Q: What does DD-r2SCANH with spin-orbit coupling give for CdGa4ON4 in R3m?
A: The computed band gap is 2.60 eV.

Q: What does TASK give for Cu<sub>4</sub>TiTe<sub>4</sub> in I-42m, no. 121?
A: The computed band gap is 1.22 eV.

Task: estimate the hybrid DFT (HSE06) result for La<sub>2</sub>MnSnO<sub>6</sub> in R-3, no. 148.
Answer: computed band gap 3.46 eV

Q: What does hybrid DFT (HSE06) give for the TaCo<sub>3</sub> (0001) surface in P6<sub>3</sub>/mmc, no. 194 (slab thickness = 10.3 Å)?
A: The computed band gap is 0.00 eV.